Computed values

compound  symmetry  method  ΔE_f [eV/atom]
Rb3Ta(O2)4  I-42m, tetragonal  r²SCAN  -1.56
ordered CoTe0.5Se0.5  P-6m2, hexagonal  r²SCAN+rVV10  -0.11
elpasolite Cs2KGaF6  -  r²SCAN0  -3.16
LiNi2NbO6  R3  r²SCAN  -1.86
TcAlSi  P4/nmm  r²SCAN+rVV10  -0.68
Ti2In5  Cmmm, orthorhombic  r²SCAN  -0.15
Lu3FeIr5  Imma, orthorhombic  LDA  -0.73
Ba2CaF6  P-62m  r²SCAN  -4.14